DFT results

r²SCAN+rVV10 predicts that Sb₄As₂Se₃ (space group P-3m1) has a unit cell volume of 243.3 Å³ and a number of formula units Z of 1.